DFT results

| formula | symmetry | system | functional | remark | result |
|---|---|---|---|---|---|
| monoclinic BaTi2TeO8 | C2/m | - | DFT-r2SCAN | - | abs(C_Q) for Ti 17.0 MHz; highest ν_NQR(Ti) 3.41 MHz; principal EFG component V_zz at the Te site -4.59 ×10²¹ V/m²; (V_xx − V_yy)/V_zz at the Te site 0.45 |
| Bi2O3 | Pm | - | DFT-r2SCAN | - | avg. Bader vol. (Bi) 21.3 Å³; avg. Bader vol. (O) 14.8 Å³ |
| HgScPuO6 | P-31c | - | DFT-r2SCAN | - | energy above the convex hull 109 meV per atom; cohesive energy per atom 5.00 eV per atom; density ρ 7.84 g/cm³; formation energy per atom including spin-orbit coupling -2.317 eV per atom |
| trigonal K2PdC2 | P-3m1 | - | DFT-r2SCAN | - | stiffness coefficient c11 40.0 GPa; stiffness coefficient c12 18.5 GPa; stiffness coefficient c13 11.3 GPa; stiffness coefficient c33 263 GPa; stiffness coefficient c44 5.8 GPa; stiffness coefficient c14 -3.1 GPa |
| zircon lutetium orthovanadate | - | Mg-for-Lu substitution (Mg(Lu)) | DFT-HSE06 | further charges may be stable | transition level ε(+/0) measured from the VBM 0.34 eV; donor ionization energy (+/0) 4.14 eV; acceptor ionization energy (0/−) 0.73 eV; transition level ε(0/−) measured down from the CBM 3.75 eV |
| orthorhombic Ga5Al2N7 | Imm2 | - | PBEsol+D3(BJ) | - | calculated width of the largest electronic gap close to E_F 2.145 eV; calculated highest occupied to lowest unoccupied eigenvalue gap 2.145 eV |
| CoCu2Al3 | P4/mmm | - | DFT-r2SCAN | - | R(450 nm) 59 %; R(550 nm) 57 %; R(633 nm) 59 %; R(650 nm) 59 % |
| NbOIBr | P1 | - | rVV10 | - | Hill-averaged shear modulus G_H 20.11 GPa; VRH-averaged elastic modulus E 49.66 GPa; maximum phonon frequency at Γ (simulation cell) 420.8 cm-1; energy of mixing ΔE_mix (reference states: NbOBr2 and NbOI2, both in space group C2) 5.721 meV per atom; ν_VRH 0.234 |
| tetragonal ordered CoGa0.5Al0.5 | P4/mmm | - | DFT-r2SCAN | - | interband contribution to ε_2 at 3 eV 8.6; interband contribution to ε_2 at 5 eV 9.3 |
| cubic Co2NiAl | Fm-3m | - | DFT-r2SCAN | doubtful: it includes the strain energy of another functional's geometry | formation enthalpy -0.2 eV per atom |
| tetragonal Y4RhIr3 | P4/mmm | - | DFT-r2SCAN | - | net spin moment μ_S from a spin-orbit calculation 0.23 μB per formula unit |
| monoclinic Tl3Sc2SbS6 | C2/m | - | DFT-r2SCAN | - | hole effective mass at 3° from the normal to the ab plane 0.27 m_e; effective mass of holes in the b direction 0.70 m_e; hole effective mass at 3 degrees from the crystallographic a direction 0.73 m_e |